DFT results

Formula  System  Functional  Result
fassinaite (CO₆Pb₂S₂)  -  r2SCAN  bulk modulus 56 GPa
2H-Se₂W  under uniaxial strain of -2% in the [0001] direction  rev-vdW-DF2  energy relative to the unstrained cell 1.557 meV/atom; uniaxial stress, positive in tension -1.177 GPa